When Mg$_{3}$Ni$_{9}$GeC$_{2}$ (P$\bar{3}$m1, trigonal) is calculated with DFT-r2SCAN, the cell volume V is 183.0 Å³ and the number of formula units Z is 1.

When pyrite-type titanium dioxide (Pa$\bar{3}$, cubic) is calculated with vdW-DF-C09, the cell volume V is 114.2 Å³, the number of formula units Z is 4 and the volume per atom is 9.517 Å³.

When InAl$_{4}$As$_{5}$ (indium aluminum arsenide) (P2$_{1}$, monoclinic) is calculated with DFT-r2SCAN, the cell volume V is 477.0 Å³, the number of formula units Z is 2 and the volume per atom is 23.85 Å³.

We ran DFT-r2SCAN on intermetallic CoPt (P$\bar{3}$m1, trigonal) and found that its cell volume V is 53.78 Å³, its number of atoms in the cell is 4 and its volume per atom is 13.45 Å³.

We ran DFT-PBE on KBiZr2Se6 (P4/mmm) and found that its cell volume V (10 atoms) is 290.3 Å³.

When C$_{8}$H$_{8}$OSe$_{2}$ (P$\bar{1}$, triclinic) is calculated with HSE06+D3, the cell volume V (38 atoms) is 423.0 Å³ and the volume per atom is 11.13 Å³.

When intermetallic AuAg$_{3}$ (Pmmn, orthorhombic) is calculated with DFT-PBEsol, the cell volume V is 133.7 Å³ and the number of formula units Z is 2.

We ran DFT-PBE on SrPdPF (P4/nmm, tetragonal) and found that its cell volume V is 148.7 Å³, its number of formula units Z is 2 and its volume per atom is 18.59 Å³.

When Ba3Pd4Al4 (Immm) is calculated with DFT-r2SCAN, the cell volume V is 500.1 Å³ and the number of atoms in the cell is 22.

We ran PBE+D3(BJ) on Bi3SbTe6 (Pm) and found that its cell volume V is 330.8 Å³, its number of atoms in the cell is 10 and its volume per atom is 33.08 Å³.

We ran DFT-PBEsol on AlVO$_{4}$ (aluminum vanadate) (I$\bar{4}$m2, tetragonal) and found that its cell volume V (12 atoms) is 122.4 Å³.

We ran DFT-r2SCAN on AgIr$_{3}$O$_{8}$ (silver iridium oxide) (Immm, orthorhombic) and found that its cell volume V is 265.7 Å³ and its number of atoms in the cell is 24.

When Pb$_{2}$LaMo$_{3}$O$_{12}$ (lead lanthanum molybdenum oxide) (P$\bar{1}$, triclinic) is calculated with r²SCAN+U, the cell volume V (Z = 2) is 529.6 Å³.

We ran DFT-r2SCAN on CaPt₆CuB₂ (calcium platinum copper boride) (P6/mmm) and found that its cell volume V (Z = 1) is 146.0 Å³.

When Nb$_{5}$Te$_{4}$ (niobium telluride) (I4/m, tetragonal) is calculated with DFT-PBEsol, the cell volume V is 383.3 Å³, the number of atoms in the cell is 18 and the volume per atom is 21.29 Å³.

We ran r²SCAN+rVV10 on Ba$_{4}$Pt$_{2}$HfTiO$_{12}$ (P6$_{3}$mc, hexagonal) and found that its cell volume V (40 atoms) is 547.2 Å³.

We ran MACE-MPA-0 (machine-learned potential) on Y$_{2}$Al$_{3}$BN$_{6}$ (P3m1, trigonal) and found that its cell volume V is 150.3 Å³ and its number of formula units Z is 1.

We ran DFT-r2SCAN on intermetallic Ag$_{7}$In$_{2}$Ga$_{2}$ (C2/m, monoclinic) and found that its cell volume V (22 atoms) is 412.3 Å³.

When HgSe (mercury selenide) (P$\bar{3}$m1, trigonal) is calculated with rev-vdW-DF2, the cell volume V (Z = 2) is 117.2 Å³.

We ran DFT-r2SCAN on NaMn$_{3}$CrSe$_{5}$ (sodium manganese chromium selenide) (Ama2, orthorhombic) and found that its cell volume V is 801.2 Å³, its number of formula units Z is 4 and its volume per atom is 20.03 Å³.

We ran DFT-PBEsol on Er$_{2}$In$_{2}$S (erbium indium sulfide) (R$\bar{3}$m, rhombohedral) and found that its cell volume V (hexagonal axes, Z = 3) is 384.0 Å³.

When intermetallic Mg$_{2}$GdCu (I4/mmm, tetragonal) is calculated with HSE12s, the cell volume V (Z = 2) is 173.1 Å³.

We ran SevenNet-0+D3(BJ) (machine-learned potential) on Cd$_{2}$HgBe$_{2}$Se$_{5}$ (cadmium mercury beryllium selenide) (R3m, rhombohedral) and found that its cell volume V (hexagonal axes, Z = 3) is 712.4 Å³.

When TaH (tantalum monohydride) (P3$_{1}$21, trigonal) is calculated with DFT-r2SCAN, the cell volume V is 61.02 Å³, the number of atoms in the cell is 6 and the volume per atom is 10.17 Å³.